Formula, Space group, Method, Remark, Result
double perovskite Cs₂AgInBr₆, -, GGA-PBE, -, volume of the unit cell 1409 Å³; number of atoms in the cell 40
B₂S₂O₉, C2, PET-MAD-S 1.6+D3(BJ) (machine-learned potential), -, volume of the unit cell (26 atoms) 272.1 Å³; volume per atom 10.47 Å³
Ca3SbBrCl2, P4/mmm, r²SCAN, -, volume of the unit cell 216.2 Å³; number of atoms in the cell 7
CsNaSeF₆, P312, GGA-PBEsol, -, volume of the unit cell (Z = 1) 182.0 Å³; volume per atom 20.23 Å³
Si, Ia3̄, r²SCAN, -, volume of the unit cell (16 atoms) 293.2 Å³
Fe₂AgGe, P3̄, r²SCAN, -, volume of the unit cell (72 atoms) 1025 Å³
BaAu2ZnIn, I-4m2, PET-OMat-S (machine-learned potential), -, volume of the unit cell (Z = 2) 255.2 Å³
TiGeSe₄O₁₂, P1̄, MACE-MPA-0 (machine-learned potential), -, volume of the unit cell 281.3 Å³; number of formula units Z 1
Y₅Mo₂O₁₂, C2/m, GGA-PBEsol, -, volume of the unit cell (38 atoms) 491.9 Å³
HfAuN, R3̄m, SevenNet-l3i5 (machine-learned potential), -, "volume of the unit cell (hexagonal axes, 18 atoms) 297.0 Å³"
Rh₇Ge, P6̄m2, r²SCAN, -, volume of the unit cell (Z = 1) 110.2 Å³
Cs₂BiSb, P2₁/c, r2SCAN+rVV10, -, volume of the unit cell (32 atoms) 1506 Å³
NaAgGaBO₄, I4̄, MACE-MPA-0 (machine-learned potential), -, volume of the unit cell 181.5 Å³; number of atoms in the cell 16
trigonal Te, P3121, PET-OMAD-S+D3(BJ) (machine-learned potential), doubtful, volume of the unit cell 89.18 Å³; number of atoms in the cell 3
ZnNiCr₄S₈, F4̄3m, r²SCAN, -, volume of the unit cell (Z = 4) 980.6 Å³
CsKAg2O4, C2, r²SCAN, -, volume of the unit cell 365.3 Å³; number of formula units Z 2